Calculated properties

HSEsol run on RbCs4Br5 (P4/mmm, #123) finished: calculated smallest direct gap = 5.55 eV, ρ = 4.51 g/cm3, energy relative to competing phases = 14 meV/atom
HSE06 run on tetragonal BiOBr (P4/nmm, #129) finished: calculated smallest direct gap = 3.30 eV, calculated band gap including spin-orbit coupling = 2.69 eV; vs experiment: smallest direct gap 3.0 eV (293 K, optical absorption), band gap 2.6 eV (approximate value)